Hf5C4N [C2/m, no. 12], (1 0 0) face, 9.4 Å film | HISS (remark: doubtful: it includes the strain energy of another functional's geometry) | surface formation energy: 4.7 J/m²
GdYO3 [Pnma], (012) surface, ending in YO over O, from the bulk band edges | DFT-HSE06 | CBM depth below vacuum: 0.0 eV
C10H8Br2Cl2N2Pt [P-1, no. 2] | r2SCANh | theoretical electronic band gap: 3.1 eV
chromium(III) sulfide (Cr2S3) [P-3, no. 147] | DFT-r2SCAN | number of electrons in occupied 3d states per Cr atom: 4.7 | occupied Cr 3d band center relative to the valence band maximum: -2.24 eV | number of electrons in occupied 3p states per S atom: 4.7 | occupied S 3p band center relative to the valence band maximum: -3.05 eV
C6H9NO5S [P21] | r2SCAN+rVV10 | formation energy from the elements: -0.6 eV/atom
WC-type tantalum arsenide | DFT-r2SCAN | theoretical density: 12.24 g/cc | energy relative to competing phases: -53 meV per atom | cohesive energy Ec: 6.05 eV/atom | total DOS at the Fermi energy: 0.14 per eV per atom
NiAuS2 [R-3m, no. 166] | DFT-r2SCAN | size of the spin moment per nickel atom with spin-orbit interaction included: 0.81 μ_B
AlSnSe [R-3m] | r2SCAN + SOC (remark: The undoped crystal's own electrons and holes change the coefficient by 10 μV/K or more up to 10²⁰ per cm³ at 300 K, up to 10²⁰ at 600 K and up to 10²¹ at 900 K, and the second set's often at heavier doping and lower temperature too. Those values, of which some even have their sign reversed, hang on the overlap, and on giving electrons and holes the same relaxation time. r2SCAN can close a real gap. HSE06 gives these bands no gap) | Seebeck coefficient at zero doping and T = 600 K: -21 uV/K | Seebeck coefficient at zero doping and T = 900 K: -36 uV/K
V4O9 [Pnma, no. 62], +1% uniaxial strain along [010] | DFT-HSE06 | magnetic moment per atom: 0.2 Bohr magnetons per atom
Ca3Mg7Zn2 [R-3m, no. 166] | DFT-r2SCAN | 11 component of the elastic stiffness tensor in Voigt notation: 61.8 GPa | 12 component of the elastic stiffness tensor in Voigt notation: 21.1 GPa | 13 component of the elastic stiffness tensor in Voigt notation: 20.9 GPa | 33 component of the elastic stiffness tensor in Voigt notation: 72.8 GPa | 44 component of the elastic stiffness tensor in Voigt notation: 25.7 GPa | 14 component of the elastic stiffness tensor in Voigt notation: 4.7 GPa
ordered Sn0.5Si2Ge0.5C2 [Cm, no. 8] | DFT-HSE06 | atomic volume: 13 A^3/atom
CdSn4Se5 [I4/m], (100) surface, 9.3 Å film | DFT-PBEsol (remark: doubtful: the cells may differ in a second way, such as a distortion that only some of them made, so their differences needn't come from the stated change) | theoretical minimum direct energy gap: 0.791 eV
InAl2 [I4/mmm, no. 139] | AM05 | electronic density of states near the Fermi level (within about 0.2 eV): 0.440 states/eV per atom
C3H5N3O5Sr [Ima2] | r2SCAN + SOC | energy separation of the spin-split valence bands: 1 meV | conduction-band spin splitting: 0.00 meV
CsV4Se8O24Cl [I4, no. 79] | DFT-HSE06 | theoretical electronic band gap: 3.3 eV
NaYCu2P2 [P-3m1, no. 164] | DFT-r2SCAN | imaginary dielectric function ε2 (interband only) at 0.5 eV: 0.28 | imaginary dielectric function ε2 (interband only) at 0.75 eV: 0.81 | imaginary dielectric function ε2 (interband only) at 1 eV: 0.83 | imaginary dielectric function ε2 (interband only) at 1.25 eV: 1.3 | imaginary dielectric function ε2 (interband only) at 1.5 eV: 4.9 | imaginary dielectric function ε2 (interband only) at 2 eV: 16